Li2HgSnSSe3 (Cm) / r2SCAN meta-GGA / electron band mass 0.18 m_0
Rh(001) bonded to Ru-terminated caesium chloride-structured RuSi(111) / r²SCAN+rVV10 / equilibrium interface separation d<sub>eq</sub> 1.83 Å
LaNi<sub>2</sub>Rh<sub>3</sub> (P6/mmm), (11-22)-oriented surface, NM calculation / r2SCAN meta-GGA / surface energy σ 2.10 J m-2
Ba<sub>2</sub>Se<sub>4</sub>Si (P2<sub>1</sub>/m), Se<sub>i</sub> / r²SCAN+rVV10 with HSE06 band edges / ε(2+/+) − E<sub>v</sub> 0.26 eV / E<sub>c</sub> − ε(2+/+) 3.00 eV / ε(+/0) − E<sub>v</sub> 0.50 eV / E<sub>c</sub> − ε(+/0) 2.75 eV / ε(0/2−) − E<sub>v</sub> 2.36 eV / E<sub>c</sub> − ε(0/2−) 0.89 eV
CsCrSb2S7 (C2) / DFT-LDA (remark: doubtful: it includes the strain energy of another functional's geometry) / ΔH<sub>f</sub> -0.40 eV per atom
CdSnTe<sub>4</sub>Tl<sub>2</sub> (I-42m) / r²SCAN+rVV10 / ΔH<sub>f</sub> -0.38 eV per atom
BiCu<sub>2</sub>LiS<sub>4</sub> (I-42m), biaxially strained by +0.75% in the (001) plane / HSE06 hybrid DFT / total energy per atom referenced to zero strain 0.378 meV atom⁻¹ / avg. in-plane stress (+ = tension) 0.393 GPa
GdLiMg<sub>2</sub> (I4/mmm) / WC / net magnetic moment μ 0.00 μB/atom